Simulation summary

Compound & Space group & Method & Gap slope with pressure [meV/GPa] & Calculated gap slope with log volume [eV] & Calculated least direct gap slope with log volume [eV] & Log moment slope with log volume & Hydrostatic bulk modulus [GPa] \\
\hline
BaSrCuO3 & C2/m, monoclinic & r²SCAN & 1.9 & -0.19 & -0.19 & 0.08 & 98.1 \\